Computed values

O2 Pb1 Sn1 Sr6 [No. 225] / MS2 / unit cell volume (40 atoms): 1101 Å³
Au3 Pt1 [No. 47] / GGA-PBEsol / unit cell volume (Z = 1): 65.85 Å³ / volume per atom: 16.46 Å³
Cs1 In1 Te2 [No. 15] / HSE06 hybrid DFT / unit cell volume: 2862 Å³ / number of formula units Z: 16
Al2 Nb1 Sc1 [No. 139] / GGA-PBE / unit cell volume: 142.2 Å³ / number of formula units Z: 2 / volume per atom: 17.77 Å³